Computed values

According to r²SCAN, the (001) surface of CaGaC3 in Pmmm has an electron work function of 2.70 eV.
According to r²SCAN, the (100) surface of Sr2IrPd3Sn4 in P-4m2 (ending in SrIrPdSn2 over SrPd2Sn2) has an electron work function of 3.85 eV.
According to r²SCAN, the (10-10) surface of Ga<sub>3</sub>Pt<sub>2</sub> in P-3m1, No. 164 (top layer Ga, then PtGa) has an electron work function of 4.18 eV.
According to r²SCAN, the (311) surface of Ga<sub>2</sub>Fe<sub>5</sub>Mn<sub>5</sub> in C2/m, No. 12 has an electron work function of 4.59 eV.
At the r²SCAN level, the (10-1) surface of Ta<sub>5</sub>TiC<sub>3</sub> in C2/m, No. 12 (top layer TiTa<sub>2</sub>, then Ta<sub>6</sub>C<sub>6</sub>) shows an electron work function of 3.68 eV.
At the r²SCAN level, the (110) surface of Zr2Cr4Si5 in Ibam (ending in Si over Si and 3 Cr) shows an electron work function of 4.92 eV.
At the r²SCAN level, the (101) surface of Pt5ZnAs in P4/mmm (ending in Pt over Pt and Pt) shows an electron work function of 4.93 eV.
At the r²SCAN level, the (101) surface of Zr<sub>4</sub>HfC<sub>5</sub> in I4/mmm, No. 139 (top layer a half-occupied layer of C, then Zr, C, Zr, C, Zr, C and Hf) shows an electron work function of 3.54 eV.
According to r²SCAN, the (001) surface of CoNb in Pnma, No. 62 (7.5 Å thick film) has an electron work function of 4.07 eV.
At the r²SCAN level, the (01-12) surface of Y3ScAl8 in R3m (ending in 6 Al over YSc) shows an electron work function of 4.41 eV.
At the r²SCAN level, the (301) surface of Ga<sub>2</sub>CuPd<sub>6</sub> in P4<sub>2</sub>/mnm, No. 136 shows an electron work function of 4.83 eV.
According to r²SCAN, the (221) surface of Cd<sub>3</sub>Ni in P4<sub>2</sub>/mnm, No. 136 (NM calculation) has an electron work function of 4.08 eV.
At the GGA-PBEsol level, the (101) surface of Zn<sub>3</sub>TiSc<sub>2</sub> in P4/mmm, No. 123 (12.3 Å thick film) shows an electron work function of 3.66 eV.
At the r²SCAN level, the (10-12) surface of ZnAgZr in P6<sub>3</sub>/mmc, No. 194 shows an electron work function of 4.02 eV.
At the r²SCAN level, the (101) surface of V2Cr2C3 in C2/m shows an electron work function of 4.25 eV.
At the HSE level, the (100) surface of Al<sub>3</sub>NbTi<sub>2</sub> in Cmmm, No. 65 (9.9 Å thick film) shows an electron work function of 4.08 eV.
At the r²SCAN level, the (100) surface of B2 MnV (top layer Mn, then V) shows an electron work function of 3.81 eV.
According to r²SCAN, the (100) surface of Sr2GeN2 in P42/mbc (ending in Ge over N) has an electron work function of 3.05 eV.
At the r²SCAN level, SmPt2Si2(2 0 1) surface in #129 shows an electron work function of 3.66 eV.
At the r²SCAN level, the (110) surface of Cu<sub>2</sub>LiSi in Fm-3m, No. 225 shows an electron work function of 4.14 eV.
According to r²SCAN, the (10-11) surface of Ga<sub>2</sub>Pd<sub>2</sub>MgSc in P-3m1, No. 164 (top layer a half-occupied layer of Sc, then Ga) has an electron work function of 3.82 eV.
At the r²SCAN level, the (110) surface of Ni<sub>4</sub>Nb<sub>5</sub>P<sub>4</sub> in I4/m, No. 87 (NM calculation) shows an electron work function of 4.12 eV.
According to r²SCAN, the (0001) surface of Fe<sub>2</sub>Si in P-3m1, No. 164 (top layer a half-occupied layer of Fe, then Si) has an electron work function of 4.11 eV.
According to r²SCAN, the (010) surface of Al<sub>24</sub>Pt<sub>9</sub>Er<sub>4</sub> in P-1, No. 2 (top layer 2 Al, then Al, PtAl, Er, Al, Pt and 2 Al) has an electron work function of 4.40 eV.
At the r²SCAN level, the (001) surface of InCo<sub>2</sub>Ho in Pmma, No. 51 (top layer In, then Ho) shows an electron work function of 4.08 eV.
According to HSE, the (110) surface of MoWGe<sub>4</sub> in P4/mmm, No. 123 (9.3 Å thick film) has an electron work function of 4.33 eV.
At the r²SCAN level, the (201) surface of Cu<sub>2</sub>SrBaO<sub>4</sub> in P4/mmm, No. 123 shows an electron work function of 3.65 eV.
According to r2SCAN+rVV10, the (0001) surface of Ta<sub>4</sub>GeC<sub>3</sub> in P6<sub>3</sub>/mmc, No. 194 has an electron work function of 5.22 eV.
At the r²SCAN level, the (10-1) surface of Ta<sub>5</sub>ZrC<sub>6</sub> in C2/m, No. 12 shows an electron work function of 3.42 eV.
According to r²SCAN, the (210) surface of NbMgBa<sub>2</sub>O<sub>6</sub> in Fm-3m, No. 225 has an electron work function of 5.23 eV.
According to r²SCAN, the (010) surface of Ba<sub>7</sub>Ge<sub>6</sub> in Pnma, No. 62 (top layer a half-occupied layer of Ba, then Ba and Ge) has an electron work function of 2.37 eV.
According to GGA-PBEsol, the (100) surface of NiFe<sub>2</sub>W in I-4m2, No. 119 (7.2 Å thick film) has an electron work function of 4.75 eV.